DFT results

Within r2SCAN with HSE06 band edges, the a-ZrO2/largely disordered MgNi interface, interfacial oxygen 2 nm⁻² (remark: a learned potential made the glass; doubtful) is found to have a hole barrier of 4.132 eV.
the a-Al2O3/Ba3Be interface was studied in r2SCAN with HSE06 band edges (remark: a learned potential made the glass; doubtful), where its hole barrier equals 5.089 eV.
the a-Al2O3/largely disordered Al3Ti interface, interfacial oxygen 7 nm⁻² was studied in r2SCAN with HSE06 band edges (remark: a learned potential made the glass; doubtful), where its hole barrier equals 4.868 eV.
the a-HfO2/W3Os interface was studied in r2SCAN with HSE06 band edges (remark: a learned potential made the glass; doubtful), where its hole barrier equals 3.77 eV.
the a-SiO2/Au3Mg interface was studied in r2SCAN with HSE06 band edges (remark: a learned potential made the glass; doubtful), where its hole barrier equals 5.262 eV.
Within r2SCAN with HSE06 band edges, the a-HfO2/crystalline Zr3Mo interface (remark: a learned potential made the glass; doubtful) is found to have a hole barrier of 4.292 eV.
the ZnO(10-10)–Lu5Si3 interface was studied in r2SCAN with HSE06 band edges (remark: this method failed its lab check), where its hole barrier equals 2.59 eV.
the a-HfO2/crystalline MoW interface, interfacial oxygen 7 nm⁻² was studied in r2SCAN with HSE06 band edges (remark: a learned potential made the glass; doubtful), where its hole barrier equals 3.786 eV.
the a-ZrO2/AuCo interface was studied in r2SCAN with HSE06 band edges (remark: a learned potential made the glass; doubtful), where its hole barrier equals 3.19 eV.
Within r2SCAN with HSE06 band edges, crystalline MoTiN2 on amorphous HfO2 with 4.5 O/nm² between them (remark: a learned potential made the glass; doubtful) is found to have a hole barrier of 2.808 eV.
Within r2SCAN with HSE06 band edges, the a-HfO2/crystalline Nb3TaC4 interface (remark: a learned potential made the glass; doubtful) is found to have a hole barrier of 3.74 eV.
Within r2SCAN with hybrid band edges, GaN with an a-Si0.8Er0.2O1.9 overlayer (remark: a learned potential made the glass; 4f levels left out) is found to have a hole barrier of 1.682 eV.
Within r2SCAN+rVV10 with HSE06 band edges, the NiAl(110)/single-layer PbI2 junction (remark: this method failed a lab check: a barrier's change between two contacts, against spectra) is found to have a hole barrier of 2.13 eV.
Within r2SCAN with hybrid band edges, GaN with an a-Hf0.6Si0.4O2 overlayer (remark: a learned potential made the glass) is found to have a hole barrier of 1.315 eV.
the a-Al2O3/crystalline TaN interface, interfacial oxygen 2 nm⁻² was studied in r2SCAN with HSE06 band edges (remark: a learned potential made the glass; doubtful), where its hole barrier equals 2.993 eV.
the a-ZrO2/largely disordered AlCu interface, interfacial oxygen 4.5 nm⁻² was studied in r2SCAN with HSE06 band edges (remark: a learned potential made the glass; doubtful), where its hole barrier equals 4.114 eV.
crystalline IrRe on amorphous ZrO2 with 7 O/nm² between them was studied in r2SCAN with HSE06 band edges (remark: a learned potential made the glass; doubtful), where its hole barrier equals 2.545 eV.
the a-HfO2/crystalline Ta3HfN4 interface was studied in r2SCAN with HSE06 band edges (remark: a learned potential made the glass; doubtful), where its hole barrier equals 3.448 eV.
Within r2SCAN with HSE06 band edges, the a-HfO2/IrRh interface (remark: a learned potential made the glass; doubtful) is found to have a hole barrier of 3.05 eV.
Within r2SCAN with hybrid band edges, amorphous Si0.8Y0.2O1.9 on GaN (remark: a learned potential made the glass) is found to have a hole barrier of 1.89 eV.
Within r2SCAN with hybrid band edges, amorphous Er0.6La0.4O1.5 on GaN (remark: a learned potential made the glass; 4f levels left out) is found to have a hole barrier of 0.432 eV.
GaN with an a-Tm0.7Sr0.3O1.35 overlayer was studied in r2SCAN with hybrid band edges (remark: a learned potential made the glass; 4f levels left out), where its hole barrier equals 0.454 eV.
4H-SiC with an a-Ti0.7Y0.3O1.85 overlayer was studied in r2SCAN with hybrid band edges (remark: a learned potential made the glass), where its hole barrier equals 2.165 eV.
4H-SiC with an a-Sn0.6Hf0.4O2 overlayer was studied in r2SCAN with hybrid band edges (remark: a learned potential made the glass), where its hole barrier equals 2.087 eV.